{"formula": "Mn5BeTe6", "sg": "Cm", "xc": "GGA-PBEsol", "remark": "not the ground state", "total spin moment [μB per formula unit]": 24.58}
{"formula": "copper(I) hexafluoroantimonate", "sg": "R-3", "xc": "r2SCAN+D3(BJ)", "total spin moment [μB per formula unit]": 0.06}
{"formula": "Cu3O2", "sg": "Cmmm", "xc": "r2SCAN+U", "total spin moment [μB per formula unit]": 0.00}
{"formula": "Ag4SiO5", "sg": "I-4", "xc": "r²SCAN", "total spin moment [μB per formula unit]": 2.0}
{"formula": "Au2CrInO4", "sg": "C2/m", "xc": "r2SCAN0", "remark": "not the ground state", "total spin moment [μB per formula unit]": 0.00}
{"formula": "ZrTi2Cl6", "sg": "P-31m", "xc": "r2SCAN+rVV10", "total spin moment [μB per formula unit]": 0.00}
{"formula": "LiCrGe2O6", "sg": "C2/c", "xc": "PBEsol+SOC", "total spin moment [μB per formula unit]": 3.0}
{"formula": "Na2MnN2", "sg": "Ibam", "xc": "r²SCAN", "total spin moment [μB per formula unit]": 0.00}
{"formula": "Sr2Rh3Ni6", "sg": "R-3c", "xc": "GGA-PBE", "remark": "another spin order may be lower", "total spin moment [μB per formula unit]": 3.50}
{"formula": "K2CaBi2", "sg": "P4/mbm", "xc": "r2SCAN+rVV10", "total spin moment [μB per formula unit]": 0.00}
{"formula": "TiGe7O16", "sg": "Cmmm", "xc": "r²SCAN", "total spin moment [μB per formula unit]": 0.00}
{"formula": "CoMnO2", "sg": "R-3m", "xc": "r2SCAN+U", "total spin moment [μB per formula unit]": 0.00}